Simulation summary

SrPt₃Si₂ (P6₃/mmc) | DFT-r2SCAN | Pt 5d orbital occupancy per atom: 9.0 | occupied Pt 5d band centre relative to EF: -4.03 eV | Si 3p orbital occupancy per atom: 3.0 | occupied Si 3p band centre relative to EF: -4.21 eV